DFT results

Calculations on B2NiTa (space group Pnma, #62) with Meep, on r2SCAN yield an extinction ratio of the wire grid at 248 nm of 34.6 dB and a wire-grid transmittance T at λ = 248 nm of 44 %.
Calculations on SrLa2Se4 (space group I-42d) with Meep, on r2SCAN with the gap of HSE06 yield an extinction ratio of the wire grid at 248 nm of 55.5 dB and a wire-grid transmittance T at λ = 248 nm of 40 %.